{"compound": "TaBa4P4", "space_group": "P4_2/nmc", "method": "r2SCAN+rVV10", "energy above hull [meV/atom]": 70, "cohesive energy [eV/atom]": 4.65, "states at Fermi level [per eV per atom]": 0.26, "unenhanced Sommerfeld coefficient [mJ/(mol K²)]": 5.49, "density [g/cm³]": 4.92, "formation energy with spin-orbit coupling [eV/atom]": -1.158}
{"compound": "BiSn", "space_group": "Fmmm", "method": "r2SCAN+rVV10", "energy above hull [meV/atom]": 84, "cohesive energy [eV/atom]": 2.92, "states at Fermi level [per eV per atom]": 0.46, "unenhanced Sommerfeld coefficient [mJ/(mol K²)]": 2.16, "density [g/cm³]": 8.99, "formation energy with spin-orbit coupling [eV/atom]": 0.095}
{"compound": "Zr6SiSb2", "space_group": "P-62m", "method": "r²SCAN", "energy above hull [meV/atom]": 0.0, "cohesive energy [eV/atom]": 5.69, "states at Fermi level [per eV per atom]": 0.31, "unenhanced Sommerfeld coefficient [mJ/(mol K²)]": 6.57, "density [g/cm³]": 6.95, "formation energy with spin-orbit coupling [eV/atom]": -0.815}
{"compound": "Ag3RuY4", "space_group": "P4/mmm", "method": "r²SCAN", "energy above hull [meV/atom]": 14, "cohesive energy [eV/atom]": 4.27, "states at Fermi level [per eV per atom]": 0.67, "unenhanced Sommerfeld coefficient [mJ/(mol K²)]": 12.56, "density [g/cm³]": 7.14}
{"compound": "PtLa2P", "space_group": "R-3m", "method": "r2SCAN+rVV10", "energy above hull [meV/atom]": 122, "cohesive energy [eV/atom]": 5.94, "states at Fermi level [per eV per atom]": 0.73, "unenhanced Sommerfeld coefficient [mJ/(mol K²)]": 6.92, "density [g/cm³]": 7.72, "formation energy with spin-orbit coupling [eV/atom]": -1.375}
{"compound": "Ga2SrBa8", "space_group": "C2/m", "method": "r²SCAN", "energy above hull [meV/atom]": 41, "cohesive energy [eV/atom]": 2.32, "states at Fermi level [per eV per atom]": 0.71, "unenhanced Sommerfeld coefficient [mJ/(mol K²)]": 18.5, "density [g/cm³]": 3.90}
{"compound": "Ga4PdRh3Sr2", "space_group": "P-4m2", "method": "r²SCAN", "energy above hull [meV/atom]": 33, "cohesive energy [eV/atom]": 4.27, "states at Fermi level [per eV per atom]": 0.39, "unenhanced Sommerfeld coefficient [mJ/(mol K²)]": 9.1, "density [g/cm³]": 7.56}
{"compound": "AlCo4Sc", "space_group": "F-43m", "method": "r²SCAN", "energy above hull [meV/atom]": 53, "cohesive energy [eV/atom]": 4.68, "states at Fermi level [per eV per atom]": 1.08, "unenhanced Sommerfeld coefficient [mJ/(mol K²)]": 15.30, "density [g/cm³]": 6.59}
{"compound": "NiLaSi3", "space_group": "Cmmm", "method": "r²SCAN", "energy above hull [meV/atom]": 32, "cohesive energy [eV/atom]": 5.15, "states at Fermi level [per eV per atom]": 0.27, "unenhanced Sommerfeld coefficient [mJ/(mol K²)]": 3.25, "density [g/cm³]": 5.24}
{"compound": "Mn6LaAs4", "space_group": "P-6m2", "method": "r²SCAN", "energy above hull [meV/atom]": 94, "cohesive energy [eV/atom]": 3.72, "states at Fermi level [per eV per atom]": 0.38, "unenhanced Sommerfeld coefficient [mJ/(mol K²)]": 9.8, "density [g/cm³]": 6.62}
{"compound": "BiYTe", "space_group": "I4/mmm", "method": "r2SCAN+rVV10", "energy above hull [meV/atom]": 11, "cohesive energy [eV/atom]": 4.32, "states at Fermi level [per eV per atom]": 0.11, "unenhanced Sommerfeld coefficient [mJ/(mol K²)]": 0.78, "density [g/cm³]": 7.95, "formation energy with spin-orbit coupling [eV/atom]": -1.182}
{"compound": "Ti5P3", "space_group": "Pnma", "method": "r²SCAN", "energy above hull [meV/atom]": 22, "cohesive energy [eV/atom]": 5.42, "states at Fermi level [per eV per atom]": 0.56, "unenhanced Sommerfeld coefficient [mJ/(mol K²)]": 10.48, "density [g/cm³]": 4.70, "lab value": "Ti5P3 (P63/mcm): density 4.82 g/cm³ (X-ray)"}
{"compound": "SnIn5Mg6", "space_group": "Cmmm", "method": "r²SCAN", "energy above hull [meV/atom]": 31, "cohesive energy [eV/atom]": 2.26, "states at Fermi level [per eV per atom]": 0.33, "unenhanced Sommerfeld coefficient [mJ/(mol K²)]": 9.2, "density [g/cm³]": 5.09, "formation energy with spin-orbit coupling [eV/atom]": -0.131}
{"compound": "BiFeLa3", "space_group": "Pm-3m", "method": "r2SCAN+rVV10", "energy above hull [meV/atom]": 138, "cohesive energy [eV/atom]": 4.45, "states at Fermi level [per eV per atom]": 0.72, "unenhanced Sommerfeld coefficient [mJ/(mol K²)]": 8.50, "density [g/cm³]": 7.91, "formation energy with spin-orbit coupling [eV/atom]": -0.403}
{"compound": "VTiSrO5", "space_group": "C2/c", "method": "r²SCAN", "energy above hull [meV/atom]": 53, "cohesive energy [eV/atom]": 6.28, "states at Fermi level [per eV per atom]": 0.13, "unenhanced Sommerfeld coefficient [mJ/(mol K²)]": 2.40, "density [g/cm³]": 4.27}
{"compound": "Ga2Zn8Ag3", "space_group": "R-3m", "method": "r²SCAN", "energy above hull [meV/atom]": 105, "cohesive energy [eV/atom]": 1.94, "states at Fermi level [per eV per atom]": 0.28, "unenhanced Sommerfeld coefficient [mJ/(mol K²)]": 8.5, "density [g/cm³]": 7.80}
{"compound": "La6GeSe5", "space_group": "C2/m", "method": "r2SCAN+rVV10", "energy above hull [meV/atom]": 0.0, "cohesive energy [eV/atom]": 5.69, "states at Fermi level [per eV per atom]": 0.44, "unenhanced Sommerfeld coefficient [mJ/(mol K²)]": 12.5, "density [g/cm³]": 6.29}
{"compound": "AgPt5Pd2", "space_group": "Pbam", "method": "r²SCAN", "energy above hull [meV/atom]": 33, "cohesive energy [eV/atom]": 4.95, "states at Fermi level [per eV per atom]": 1.50, "unenhanced Sommerfeld coefficient [mJ/(mol K²)]": 28.24, "density [g/cm³]": 17.5, "formation energy with spin-orbit coupling [eV/atom]": -0.015}
{"compound": "Zn3Ba2Ge5", "space_group": "Ibam", "method": "r²SCAN", "energy above hull [meV/atom]": 50, "cohesive energy [eV/atom]": 3.17, "states at Fermi level [per eV per atom]": 0.28, "unenhanced Sommerfeld coefficient [mJ/(mol K²)]": 6.6, "density [g/cm³]": 6.25}
{"compound": "Au2Pd9Cr", "space_group": "P4/mmm", "method": "r²SCAN", "energy above hull [meV/atom]": 2, "cohesive energy [eV/atom]": 4.03, "states at Fermi level [per eV per atom]": 1.29, "unenhanced Sommerfeld coefficient [mJ/(mol K²)]": 36.5, "density [g/cm³]": 12.73, "formation energy with spin-orbit coupling [eV/atom]": -0.098}
{"compound": "AlZn4Ba4", "space_group": "P4_2/n", "method": "r²SCAN", "energy above hull [meV/atom]": 98, "cohesive energy [eV/atom]": 2.08, "states at Fermi level [per eV per atom]": 0.87, "unenhanced Sommerfeld coefficient [mJ/(mol K²)]": 18.45, "density [g/cm³]": 4.63}
{"compound": "InPt3Mg2Ca3", "space_group": "Amm2", "method": "r²SCAN", "energy above hull [meV/atom]": 11, "cohesive energy [eV/atom]": 4.12, "states at Fermi level [per eV per atom]": 0.39, "unenhanced Sommerfeld coefficient [mJ/(mol K²)]": 8.37, "density [g/cm³]": 7.34, "formation energy with spin-orbit coupling [eV/atom]": -0.852}
{"compound": "HfZr2NbN4", "space_group": "P2/m", "method": "r²SCAN", "energy above hull [meV/atom]": 79, "cohesive energy [eV/atom]": 7.14, "states at Fermi level [per eV per atom]": 0.37, "unenhanced Sommerfeld coefficient [mJ/(mol K²)]": 6.96, "density [g/cm³]": 9.12, "formation energy with spin-orbit coupling [eV/atom]": -1.727}
{"compound": "NiHf3", "space_group": "Pm-3n", "method": "r²SCAN", "energy above hull [meV/atom]": 249, "cohesive energy [eV/atom]": 5.94, "states at Fermi level [per eV per atom]": 1.25, "unenhanced Sommerfeld coefficient [mJ/(mol K²)]": 11.80, "density [g/cm³]": 13.14, "formation energy with spin-orbit coupling [eV/atom]": -0.002}
{"compound": "YBaBr4", "space_group": "C2/c", "method": "r2SCAN+rVV10", "energy above hull [meV/atom]": 54, "cohesive energy [eV/atom]": 4.28, "states at Fermi level [per eV per atom]": 0.07, "unenhanced Sommerfeld coefficient [mJ/(mol K²)]": 0.96, "density [g/cm³]": 4.84}
{"compound": "AuMgCa2N", "space_group": "P4/mmm", "method": "r²SCAN", "energy above hull [meV/atom]": 87, "cohesive energy [eV/atom]": 3.60, "states at Fermi level [per eV per atom]": 0.48, "unenhanced Sommerfeld coefficient [mJ/(mol K²)]": 5.65, "density [g/cm³]": 5.28, "formation energy with spin-orbit coupling [eV/atom]": -0.797}
{"compound": "GaRuNiMn", "space_group": "F-43m", "method": "r²SCAN", "energy above hull [meV/atom]": 22, "cohesive energy [eV/atom]": 4.60, "states at Fermi level [per eV per atom]": 0.30, "unenhanced Sommerfeld coefficient [mJ/(mol K²)]": 2.80, "density [g/cm³]": 9.25}
{"compound": "HgCu2I5", "space_group": "P1", "method": "r2SCAN+rVV10", "energy above hull [meV/atom]": 74, "cohesive energy [eV/atom]": 2.21, "states at Fermi level [per eV per atom]": 0.35, "unenhanced Sommerfeld coefficient [mJ/(mol K²)]": 6.56, "density [g/cm³]": 5.85, "formation energy with spin-orbit coupling [eV/atom]": -0.175}
{"compound": "Bi3AuNi", "space_group": "C2/m", "method": "r²SCAN", "energy above hull [meV/atom]": 30, "cohesive energy [eV/atom]": 2.96, "states at Fermi level [per eV per atom]": 0.39, "unenhanced Sommerfeld coefficient [mJ/(mol K²)]": 4.55, "density [g/cm³]": 11.99, "formation energy with spin-orbit coupling [eV/atom]": 0.083}
{"compound": "Ba3SrIr", "space_group": "Cc", "method": "r2SCAN+rVV10", "energy above hull [meV/atom]": 14, "cohesive energy [eV/atom]": 3.41, "states at Fermi level [per eV per atom]": 0.74, "unenhanced Sommerfeld coefficient [mJ/(mol K²)]": 8.70, "density [g/cm³]": 4.64, "formation energy with spin-orbit coupling [eV/atom]": -0.137}
{"compound": "Ir2Mg3Ca2", "space_group": "C2/m", "method": "r²SCAN", "energy above hull [meV/atom]": 34, "cohesive energy [eV/atom]": 3.73, "states at Fermi level [per eV per atom]": 0.40, "unenhanced Sommerfeld coefficient [mJ/(mol K²)]": 6.58, "density [g/cm³]": 5.92, "formation energy with spin-orbit coupling [eV/atom]": -0.348}
{"compound": "Ga3RhSr3", "space_group": "C2/m", "method": "r²SCAN", "energy above hull [meV/atom]": 60, "cohesive energy [eV/atom]": 3.29, "states at Fermi level [per eV per atom]": 0.72, "unenhanced Sommerfeld coefficient [mJ/(mol K²)]": 11.90, "density [g/cm³]": 5.05}